Formula  Symmetry  Method  Result
BiSb  Fm3̄m  r²SCAN  conventional cell volume 256.6 Å³; number of formula units Z 4; volume per atom 32.07 Å³
IrBiO₄  P2₁/c  r²SCAN  volume of the unit cell 303.1 Å³; number of formula units Z 4
Au₃Sc  Pmmn  r²SCAN  unit cell volume 143.5 Å³; number of formula units Z 2
Si3C  R3m  GGA-PBEsol  volume of the conventional unit cell (hexagonal axes, 12 atoms) 170.2 Å³
Al₂GaInO₆  R3  revPBE  unit cell volume (hexagonal axes) 307.8 Å³; number of atoms in the cell 30
Ru₉WNbTa  P3m1  GGA-PBEsol  cell volume 170.0 Å³; number of atoms in the cell 12
Be₂Cd₃SSe₄  R3m  vdW-DF3-opt1  unit-cell volume (hexagonal axes) 691.0 Å³; number of formula units Z 3; volume per atom 23.03 Å³
Sn₂CaBaO₆  Imm2  GGA-PBE  volume of the conventional unit cell 278.8 Å³; number of formula units Z 2
Pd₃PrO₄  Pm3̄n  GGA-PBE  volume of the conventional unit cell (16 atoms) 209.8 Å³
CoCsO₂  F4̄3m  r²SCAN+U  volume of the unit cell (Z = 8) 607.4 Å³
CuBa₂LiAs₂  P6̄m2  r²SCAN  volume of the conventional unit cell 157.8 Å³; number of atoms in the cell 6
In₃MgSr₄  Im3̄m  r²SCAN  unit-cell volume (16 atoms) 542.6 Å³
PtSrBaGe  R3m  r²SCAN+rVV10  unit-cell volume (hexagonal axes, Z = 3) 427.8 Å³
Ti₂ZrHfSi₂Ge₂  Pm  MACE-MPA-0 (machine-learned potential)  unit-cell volume 266.7 Å³; number of formula units Z 2
ordered Mg₀.₇₅Zn₀.₂₅Se  Pmn2₁  HSE  unit cell volume 409.3 Å³; number of atoms in the cell 16; volume per atom 25.58 Å³
Zn₁₃Ni₄Ca₂  R3m  r²SCAN  unit cell volume (hexagonal axes, Z = 3) 840.8 Å³
PrMo6Se8  R-3  r²SCAN  cell volume (hexagonal axes) 951.3 Å³; number of formula units Z 3; volume per atom 21.14 Å³
Zr2Ti2SeS7  Cm  rev-vdW-DF2  unit cell volume 505.9 Å³; number of formula units Z 2
NaInSn2  C2221  r²SCAN  cell volume V (Z = 4) 484.2 Å³; volume per atom 30.26 Å³
Al₃GaN₄  P4̄3m  vdW-DF2  unit cell volume 90.52 Å³; number of formula units Z 1; volume per atom 11.32 Å³
MgScLiSb₂  P3m1  r²SCAN  unit cell volume (Z = 1) 122.9 Å³; volume per atom 24.58 Å³
RhCa₂  I4/mmm  GGA-PBEsol  unit cell volume 155.6 Å³; number of formula units Z 2; volume per atom 25.94 Å³
Al₇NiPt₂Ru₄  P4mm  r²SCAN  unit-cell volume 186.6 Å³; number of formula units Z 1; volume per atom 13.33 Å³
Hf₂N₂S  Immm  r²SCAN  cell volume V 165.8 Å³; number of formula units Z 2; volume per atom 16.58 Å³